DFT results

| Compound | Symmetry | Method | Remark | Result |
|---|---|---|---|---|
| MoO2Br2 | Cc | r2SCAN | signs depend on the cell's orientation | SHG tensor component d31 -8.73 pm/V; SHG tensor component d11 8.01 pm/V; SHG tensor component d33 -5.62 pm/V; SHG tensor component d13 -4.35 pm/V; SHG tensor component d32 2.47 pm/V; SHG tensor component d12 -0.46 pm/V |
| Y3WO6(BO3) | P6_3, #173 | r2SCAN | signs depend on the cell's orientation | SHG tensor component d33 -1.18 pm/V; SHG tensor component d31 0.04 pm/V |
| SrSnTa2O7 (strontium tin tantalum oxide) | I-4m2, #119 | r2SCAN | signs depend on the cell's orientation | SHG tensor component d31 -2.74 pm/V |
| intermetallic MgTiIrAl | F-43m, #216 | r2SCAN | signs depend on the cell's orientation | SHG tensor component d14 47.8 pm/V |
| C12H6N2O4Pb | Pmn2_1, #31 | r2SCAN | signs depend on the cell's orientation | SHG tensor component d33 3.92 pm/V; SHG tensor component d31 -2.35 pm/V; SHG tensor component d32 -1.49 pm/V |